First-principles data

Co5Se8 (#216) / r²SCAN (remark: metallic, and in good metals electrons carry most of the heat) / bulk over shear modulus 2.17 / longitudinal sound speed 4.20 km/s / transverse sound speed 2.25 km/s / mean sound speed 2.51 km/s / Debye temperature 282 K / minimum lattice thermal conductivity 0.69 W/(m K)
Ta7Ti (#123) / SOGGA / theoretical band gap 0.00 eV
La2Ag3GaAl4 (P-4m2) / r²SCAN / colour CIELAB (L*) 79 / colour CIELAB (a*) 1 / colour CIELAB (b*) 1 / colour CIELAB (C*) 1
BaCuTe3V (#63) / r²SCAN+rVV10 / sizes of spin moments (with spin-orbit coupling, V) 2.33 μB / net spin moment (with spin-orbit coupling) 2.16 μB per formula unit
Ir3Sc5 (#2), hafnium at the scandium position (site 2 of 3), 1 out of 20 / r²SCAN / density of states within about 0.4 eV of the Fermi level 0.694 states/eV per atom
LuAlCO (P63mc) / r²SCAN / energy above hull 0.0 meV/atom / cohesive energy 6.48 eV/atom / density 7.52 g/cm³
TeS (P1), holes / HSE06 + spin-orbit coupling / Seebeck coefficient at 900 K (doping 1e+18 per cm³) 680 μV/K / Seebeck coefficient at 900 K (doping 1e+19 per cm³) 483 μV/K / Seebeck coefficient at 900 K (doping 1e+20 per cm³) 291 μV/K / Seebeck coefficient at 900 K (doping 1e+21 per cm³) 119 μV/K
Ag2Mo2O11Se2 (#15) / r²SCAN shifted to the HSE06 gap / onset of direct absorption at 1 per μm 3.27 eV / theoretical onset above band gap 0.06 eV / onset of direct absorption at 10 per μm 3.51 eV / direct absorption at 589 nm 0.00 per μm / efficiency of an ideal solar cell 0.5 μm thick by direct absorption 2.4 %